{"compound": "AgBi2Cu4Ni5", "space_group": "Cm", "method": "r2SCAN meta-GGA", "cell volume (24 atoms) [Å³]": 329.5}
{"compound": "RhSr", "space_group": "R-3m", "method": "r2SCAN+rVV10", "unit-cell volume (hexagonal axes, Z = 6) [Å³]": 389.4}